DFT results

Mo2Ti4Si5(010) surface [Ibam] by r²SCAN => WF 4.3 eV
FeCdO3(001) surface [Pnma] by r²SCAN => WF 6.0 eV
InPt2Sc2(100) surface [P4/mbm], terminated by half a layer of In, with Pt beneath by r²SCAN => WF 4.1 eV
Ti2MoFe6 [R-3m], (0001) surface by PBEsol => WF 3.5 eV
Zr2CO(0001) surface [R-3m], O-terminated, with Zr beneath by r²SCAN => WF 5.0 eV
CuRh2Pr2(100) surface [C2/c] by r²SCAN => WF 2.9 eV
La3GeN(100) surface [P4/mbm], 10.5 Å film by HSE06 => WF 2.0 eV
IrTiO4(110) surface [I4_1md], 6.9 Å film by LDA => WF 6.7 eV
B2 AuSc(100) surface, Au-terminated, with Sc beneath by r²SCAN => WF 4.5 eV
AlV4C2P(10-10) surface [P-6m2], terminated by Al (out of V2Al), with 2 V (out of V2P) and 2 C beneath by r²SCAN => WF 4.3 eV
Mo2P3As(010) surface [Cm], 4.7 Å film by r²SCAN => WF 4.3 eV
MnCuSr2O3S(102) surface [P4/nmm], O-terminated, with Mn (out of SrMnO), SrO (out of SrMnO) and Cu beneath by r²SCAN => WF 3.4 eV
TaTi8(110) surface [I4/mmm], 12.2 Å film by r²SCAN => WF 4.1 eV
Au2Na(110) surface [Fd-3m], NaAu-terminated, with Au beneath by r²SCAN => WF 3.2 eV
ZnPtSrBa(0001) surface [R3m], Ba-terminated, with PtZn beneath by r2SCAN+rVV10 => WF 2.6 eV
Y3Cu2 [Cmmm], (001) surface, ending in 2 Y over YCu2 by r²SCAN => WF 2.9 eV
Hf3Ge2(110) surface [P4/mbm] by r²SCAN => WF 4.3 eV
AlZrSi(010) surface [Cmcm] by r²SCAN => WF 4.0 eV
LaMn2Si2 [I4/mmm], (001) surface by r²SCAN => WF 2.2 eV
ReW3(111) surface [Fm-3m] by PBEsol => WF 4.3 eV
ZnAg4Sc5(100) surface [P4/mmm], Ag4Zn-terminated, with 5 Sc beneath by r²SCAN => WF 4.1 eV
SnMgNa2(10-11) surface [P6_3/mmc], Na-terminated, with NaMg beneath by r²SCAN => WF 2.7 eV
Ni2AuSn4 [R-3m], (01-12) surface, ending in Sn over NiSn by r²SCAN => WF 4.5 eV
ZnInGaTeSe3 [P1], (001) surface, ending in half a plane of Te over Ga by r2SCAN+rVV10 => WF 5.1 eV